Simulation summary

We ran r2SCAN meta-GGA on Pd8ZnAl2 in C2/m and found that its unscreened intraband plasma energy is 5.07 eV, its minimum principal-axis bare plasma energy ħω_p,min is 4.52 eV, its localized surface plasmon resonance quality factor −ε_1/ε_2 at 633 nm is 0.44, its solar absorptance at zero transmittance is 35 %, its VLT (10 nm film) is 27 % and its hyperbolic bandwidth is 0.00 eV.
We ran r2SCAN meta-GGA on SrNiRhGa2 in I-4m2 and found that its unscreened intraband plasma energy is 4.16 eV, its minimum principal-axis bare plasma energy ħω_p,min is 3.61 eV, its lowest plasmon energy ħω_pl is 13.37 eV, its localized surface plasmon resonance quality factor −ε_1/ε_2 at 633 nm is 0.41, its solar absorptance at zero transmittance is 40 % and its VLT (10 nm film) is 31 %.
When Ta3Mn2 in P4/mmm is calculated with r2SCAN meta-GGA, the unscreened intraband plasma energy is 4.32 eV, the minimum principal-axis bare plasma energy ħω_p,min is 3.27 eV, the lowest plasmon energy ħω_pl is 22.16 eV, the solar absorptance at zero transmittance is 42 %, the VLT (10 nm film) is 14 % and the hyperbolic bandwidth is 0.00 eV.
We ran r2SCAN+rVV10 on TiVS4 in C2/m and found that its unscreened intraband plasma energy is 1.98 eV, its minimum principal-axis bare plasma energy ħω_p,min is 0.65 eV, its lowest plasmon energy ħω_pl is 7.72 eV, its solar absorptance at zero transmittance is 61 %, its VLT (10 nm film) is 37 % and its hyperbolic bandwidth is 0.03 eV.
We ran r2SCAN meta-GGA on ThAsS in P4/nmm and found that its unscreened intraband plasma energy is 5.31 eV, its minimum principal-axis bare plasma energy ħω_p,min is 1.48 eV, its lowest plasmon energy ħω_pl is 17.69 eV, its solar absorptance at zero transmittance is 50 %, its VLT (10 nm film) is 61 % and its hyperbolic bandwidth is 1.06 eV.
When Rh2AuIn in Fm-3m is calculated with r2SCAN meta-GGA, the unscreened intraband plasma energy is 5.13 eV, the localized surface plasmon resonance quality factor −ε_1/ε_2 at 633 nm is 0.24, the solar absorptance at zero transmittance is 39 %, the VLT (10 nm film) is 26 % and the mean interband ε″ (800–2500 nm) is 31.
When LaYPdPt in Amm2 is calculated with r2SCAN meta-GGA, the unscreened intraband plasma energy is 4.43 eV, the minimum principal-axis bare plasma energy ħω_p,min is 3.51 eV, the lowest plasmon energy ħω_pl is 11.67 eV, the solar absorptance at zero transmittance is 46 %, the VLT (10 nm film) is 31 % and the hyperbolic bandwidth is 0.00 eV.
We ran r2SCAN meta-GGA on Mg8Pt2Si in Immm and found that its unscreened intraband plasma energy is 5.01 eV, its minimum principal-axis bare plasma energy ħω_p,min is 4.58 eV, its lowest plasmon energy ħω_pl is 13.27 eV, its localized surface plasmon resonance quality factor −ε_1/ε_2 at 633 nm is 0.27, its solar absorptance at zero transmittance is 35 % and its VLT (10 nm film) is 23 %.
When Sr2Cu4GaSn3 in P-4m2 is calculated with r2SCAN meta-GGA, the unscreened intraband plasma energy is 5.54 eV, the minimum principal-axis bare plasma energy ħω_p,min is 5.05 eV, the lowest plasmon energy ħω_pl is 12.52 eV, the localized surface plasmon resonance quality factor −ε_1/ε_2 at 633 nm is 0.83, the solar absorptance at zero transmittance is 35 % and the VLT (10 nm film) is 44 %.
When Tb2Ru3Ge5 in Ibam is calculated with r2SCAN meta-GGA, the unscreened intraband plasma energy is 1.56 eV, the minimum principal-axis bare plasma energy ħω_p,min is 0.87 eV, the lowest plasmon energy ħω_pl is 18.42 eV, the solar absorptance at zero transmittance is 52 %, the VLT (10 nm film) is 26 % and the hyperbolic bandwidth is 0.00 eV.
When YNiAl3 in Pnma is calculated with r2SCAN meta-GGA, the unscreened intraband plasma energy is 3.64 eV, the minimum principal-axis bare plasma energy ħω_p,min is 2.39 eV, the lowest plasmon energy ħω_pl is 15.37 eV, the localized surface plasmon resonance quality factor −ε_1/ε_2 at 633 nm is 0.01, the solar absorptance at zero transmittance is 44 % and the VLT (10 nm film) is 25 %.
When TaRhGe in P-6m2 is calculated with r2SCAN meta-GGA, the unscreened intraband plasma energy is 3.07 eV, the minimum principal-axis bare plasma energy ħω_p,min is 2.73 eV, the lowest plasmon energy ħω_pl is 22.38 eV, the solar absorptance at zero transmittance is 44 %, the VLT (10 nm film) is 17 % and the hyperbolic bandwidth is 0.00 eV.
We ran r2SCAN meta-GGA on SrNi2Ga2 in P4/nmm and found that its unscreened intraband plasma energy is 4.53 eV, its minimum principal-axis bare plasma energy ħω_p,min is 3.15 eV, its lowest plasmon energy ħω_pl is 12.61 eV, its localized surface plasmon resonance quality factor −ε_1/ε_2 at 633 nm is 0.71, its solar absorptance at zero transmittance is 33 % and its VLT (10 nm film) is 34 %.
We ran r2SCAN meta-GGA on Sc3ZnC2 in P63/mmc and found that its unscreened intraband plasma energy is 3.30 eV, its minimum principal-axis bare plasma energy ħω_p,min is 1.52 eV, its lowest plasmon energy ħω_pl is 12.12 eV, its localized surface plasmon resonance quality factor −ε_1/ε_2 at 633 nm is 0.04, its solar absorptance at zero transmittance is 47 % and its VLT (10 nm film) is 29 %.
We ran r2SCAN meta-GGA on Sc2Pt2In in Immm and found that its unscreened intraband plasma energy is 3.98 eV, its minimum principal-axis bare plasma energy ħω_p,min is 2.22 eV, its lowest plasmon energy ħω_pl is 12.56 eV, its solar absorptance at zero transmittance is 47 %, its VLT (10 nm film) is 31 % and its hyperbolic bandwidth is 0.00 eV.
We ran r2SCAN meta-GGA on PdCu4Al2 in I4/mmm and found that its unscreened intraband plasma energy is 7.47 eV, its minimum principal-axis bare plasma energy ħω_p,min is 7.05 eV, its lowest plasmon energy ħω_pl is 15.80 eV, its localized surface plasmon resonance quality factor −ε_1/ε_2 at 633 nm is 1.8, its solar absorptance at zero transmittance is 24 % and its VLT (10 nm film) is 46 %.
When CaAu4Si in Cmcm is calculated with r2SCAN meta-GGA, the unscreened intraband plasma energy is 4.71 eV, the minimum principal-axis bare plasma energy ħω_p,min is 3.54 eV, the lowest plasmon energy ħω_pl is 12.12 eV, the localized surface plasmon resonance quality factor −ε_1/ε_2 at 633 nm is 0.83, the solar absorptance at zero transmittance is 31 % and the VLT (10 nm film) is 32 %.
We ran r2SCAN meta-GGA on Ni3RhSe4 in P-43m and found that its unscreened intraband plasma energy is 2.60 eV, its lowest plasmon energy ħω_pl is 3.44 eV, its transparency window width above the plasmon energy is 0.00 eV, its localized surface plasmon resonance quality factor −ε_1/ε_2 at 633 nm is 0.51, its solar absorptance at zero transmittance is 41 % and its VLT (10 nm film) is 38 %.
When MgInGa6 in Pmm2 is calculated with r2SCAN meta-GGA, the unscreened intraband plasma energy is 7.13 eV, the minimum principal-axis bare plasma energy ħω_p,min is 5.78 eV, the lowest plasmon energy ħω_pl is 13.11 eV, the localized surface plasmon resonance quality factor −ε_1/ε_2 at 633 nm is 1.1, the solar absorptance at zero transmittance is 17 % and the VLT (10 nm film) is 11 %.
We ran r2SCAN meta-GGA on AgRh2Se4 in Fd-3m and found that its unscreened intraband plasma energy is 2.01 eV, its lowest plasmon energy ħω_pl is 19.50 eV, its solar absorptance at zero transmittance is 58 %, its VLT (10 nm film) is 31 % and its mean interband ε″ (800–2500 nm) is 12.
When Y4AuTeSe2 in P2/m is calculated with r2SCAN+rVV10, the unscreened intraband plasma energy is 3.01 eV, the minimum principal-axis bare plasma energy ħω_p,min is 2.48 eV, the lowest plasmon energy ħω_pl is 15.27 eV, the solar absorptance at zero transmittance is 54 %, the VLT (10 nm film) is 49 % and the hyperbolic bandwidth is 0.00 eV.
When Au5In2Ge in P1 is calculated with r2SCAN meta-GGA, the unscreened intraband plasma energy is 5.34 eV, the minimum principal-axis bare plasma energy ħω_p,min is 5.09 eV, the lowest plasmon energy ħω_pl is 10.96 eV, the localized surface plasmon resonance quality factor −ε_1/ε_2 at 633 nm is 1.2, the solar absorptance at zero transmittance is 22 % and the VLT (10 nm film) is 20 %.
We ran r2SCAN meta-GGA on GaTi4N2S in P-6m2 and found that its unscreened intraband plasma energy is 3.78 eV, its minimum principal-axis bare plasma energy ħω_p,min is 2.48 eV, its lowest plasmon energy ħω_pl is 16.42 eV, its localized surface plasmon resonance quality factor −ε_1/ε_2 at 633 nm is 0.02, its solar absorptance at zero transmittance is 43 % and its VLT (10 nm film) is 24 %.
We ran r2SCAN meta-GGA on Ba2Pt4Zn3Ge in P-4m2 and found that its unscreened intraband plasma energy is 4.21 eV, its minimum principal-axis bare plasma energy ħω_p,min is 1.97 eV, its lowest plasmon energy ħω_pl is 11.77 eV, its localized surface plasmon resonance quality factor −ε_1/ε_2 at 633 nm is 0.47, its solar absorptance at zero transmittance is 40 % and its VLT (10 nm film) is 34 %.
We ran r2SCAN meta-GGA on Ba2Pt6GeB in R-3m and found that its unscreened intraband plasma energy is 3.10 eV, its minimum principal-axis bare plasma energy ħω_p,min is 1.67 eV, its lowest plasmon energy ħω_pl is 12.41 eV, its solar absorptance at zero transmittance is 43 %, its VLT (10 nm film) is 26 % and its hyperbolic bandwidth is 0.00 eV.
We ran r2SCAN meta-GGA on Ba2Mg3Ag in R-3m and found that its unscreened intraband plasma energy is 3.39 eV, its minimum principal-axis bare plasma energy ħω_p,min is 3.29 eV, its lowest plasmon energy ħω_pl is 8.33 eV, its localized surface plasmon resonance quality factor −ε_1/ε_2 at 633 nm is 1.1, its solar absorptance at zero transmittance is 32 % and its VLT (10 nm film) is 41 %.
When SrZn3Al2 in P6/mmm is calculated with r2SCAN meta-GGA, the unscreened intraband plasma energy is 5.34 eV, the minimum principal-axis bare plasma energy ħω_p,min is 5.22 eV, the lowest plasmon energy ħω_pl is 12.58 eV, the localized surface plasmon resonance quality factor −ε_1/ε_2 at 633 nm is 0.51, the solar absorptance at zero transmittance is 31 % and the VLT (10 nm film) is 16 %.
We ran r2SCAN meta-GGA on La4Rh2Au5 in P2/m and found that its unscreened intraband plasma energy is 2.81 eV, its minimum principal-axis bare plasma energy ħω_p,min is 2.24 eV, its lowest plasmon energy ħω_pl is 11.61 eV, its solar absorptance at zero transmittance is 45 %, its VLT (10 nm film) is 29 % and its hyperbolic bandwidth is 0.00 eV.
We ran r2SCAN+rVV10 on InGeTe3 in P21/m and found that its unscreened intraband plasma energy is 2.29 eV, its minimum principal-axis bare plasma energy ħω_p,min is 1.54 eV, its lowest plasmon energy ħω_pl is 15.58 eV, its solar absorptance at zero transmittance is 55 %, its VLT (10 nm film) is 28 % and its hyperbolic bandwidth is 0.00 eV.
We ran r2SCAN meta-GGA on La3CoIn in P63/mmc and found that its unscreened intraband plasma energy is 2.76 eV, its minimum principal-axis bare plasma energy ħω_p,min is 2.29 eV, its lowest plasmon energy ħω_pl is 10.45 eV, its localized surface plasmon resonance quality factor −ε_1/ε_2 at 633 nm is 0.21, its solar absorptance at zero transmittance is 40 % and its VLT (10 nm film) is 25 %.
When Sr2MgPt4Ge3 in P-4m2 is calculated with r2SCAN meta-GGA, the unscreened intraband plasma energy is 4.39 eV, the minimum principal-axis bare plasma energy ħω_p,min is 3.66 eV, the lowest plasmon energy ħω_pl is 14.11 eV, the localized surface plasmon resonance quality factor −ε_1/ε_2 at 633 nm is 0.64, the solar absorptance at zero transmittance is 39 % and the VLT (10 nm film) is 43 %.
When HfWSi in Pnma is calculated with r2SCAN meta-GGA, the unscreened intraband plasma energy is 3.33 eV, the minimum principal-axis bare plasma energy ħω_p,min is 2.83 eV, the lowest plasmon energy ħω_pl is 21.53 eV, the solar absorptance at zero transmittance is 45 %, the VLT (10 nm film) is 22 % and the hyperbolic bandwidth is 0.00 eV.